First-principles data

YAu5 [F-43m, #216] / MACE-MPA-0 (machine-learned potential) / longitudinal wave velocity of the polycrystalline aggregate: 3.118 km s⁻¹ / S-wave velocity of the polycrystalline material: 1.330 km s⁻¹ / Debye temperature from elastic constants: 165.2 K
Ca2VWO6 [C2/m, #12] / r²SCAN+U shifted to the HSE06 gap / theoretical absorption onset relative to the band gap: 0.28 eV / direct absorption onset at α = 10 μm⁻¹: 1.54 eV / 589 nm absorption coefficient due to k-conserving transitions: 70 per μm / limiting efficiency of a 0.5-micrometre-thick solar cell based on the direct absorption spectrum: 22.0 %
Rh [P63/mmc, #194], (10-11) face, terminated by Rh over Rh and Rh / r²SCAN / mean surface excess energy per unit area: 2.44 J m-2 / average tensile surface stress (τ_11 + τ_22)/2: 2.5 N/m
Ti6O [Cmmm, #65] / r²SCAN / imaginary part of the interband dielectric function at 3 eV: 16 / imaginary part of the interband dielectric function at 5 eV: 7.1
TiSi2O6 [C2/c, #15], (100) face, terminated by a half layer of O over Si, a half layer of O and O / r²SCAN / theoretical forbidden gap width at the crystal surface: 3.88 eV
K2LiGaF6 [Fm-3m, #225], Ba replacing K (BaK) / r²SCAN with HSE06 band edges / no. of unpaired e⁻ (charge +1): 0.00 / no. of unpaired e⁻ (charge 0): 1 / no. of unpaired e⁻ (charge -1): 0.00
Mn2SnF6 [C2/m, #12] / r²SCAN+U shifted to the HSE06 gap / direct absorption onset at α = 1 μm⁻¹: 4.27 eV / theoretical absorption onset relative to the band gap: 0.16 eV / direct absorption onset at α = 10 μm⁻¹: 5.43 eV / 589 nm absorption coefficient due to k-conserving transitions: 0.00 per μm / limiting efficiency of a 0.5-micrometre-thick solar cell based on the direct absorption spectrum: 0.0 %
BiLuO3/BaZr0.75Ti0.25O3 on BaZr0.75Ti0.25O3(001) / a dielectric-dependent hybrid + SOC / valence band offset (BiLuO3 relative to BaZr0.75Ti0.25O3): 1.064 eV / theoretical bandgap of BiLuO3: 3.557 eV / theoretical bandgap of BaZr0.75Ti0.25O3: 4.255 eV